Formula, Symmetry, Theory, Remark, Result
CsGaNH, P3m1, DFT-r2SCAN, -, unit cell volume (Z = 1) 66.20 Å³
CoAg5, "P4/mmm, no. 123", DFT-r2SCAN, -, volume of the conventional unit cell 98.02 Å³; number of formula units Z 1
Y4OTe5, "C2/m, no. 12", DFT-r2SCAN, doubtful: it relaxed to a cell whose proportions differ from the given one's by over 8%, cell volume (Z = 2) 772.0 Å³
TiMo, Cmmm, DFT-PBE, -, cell volume 63.87 Å³; number of formula units Z 2